First-principles data

[r²SCAN] Bi2MgTiO6 (space group P1) (remark: signs depend on the cell's orientation): electrooptic constant r11 = -18.6 pm/V, electrooptic constant r22 = -16.7 pm/V, electrooptic constant r12 = 10.4 pm/V, electrooptic constant r62 = -5.75 pm/V, electrooptic constant r51 = 5.46 pm/V, electrooptic constant r33 = 3.54 pm/V
[r²SCAN] Ba4Hf3TiO12 (space group Amm2) (remark: signs depend on the cell's orientation): electrooptic constant r51 = 4.85 pm/V, electrooptic constant r33 = 3.51 pm/V, electrooptic constant r13 = 2.23 pm/V, electrooptic constant r42 = 1.72 pm/V, electrooptic constant r23 = 1.35 pm/V
[r²SCAN] NbSb3(PO4)6 (space group R3) (remark: signs depend on the cell's orientation): electrooptic constant r11 = -0.96 pm/V, electrooptic constant r41 = 0.83 pm/V, electrooptic constant r51 = -0.73 pm/V, electrooptic constant r33 = 0.53 pm/V, electrooptic constant r13 = 0.29 pm/V, electrooptic constant r22 = 0.22 pm/V
[r²SCAN] MgZrO3 (space group R3c) (remark: signs depend on the cell's orientation): electrooptic constant r33 = 9.28 pm/V, electrooptic constant r22 = -1.78 pm/V, electrooptic constant r51 = 1.47 pm/V, electrooptic constant r13 = -0.54 pm/V